Ti5AuSb3 in P63/mcm
functional: DFT (r2SCAN)
bulk modulus: 128 GPa

Sn5Se6 in C2/m
functional: r2SCAN+rVV10
bulk modulus: 46 GPa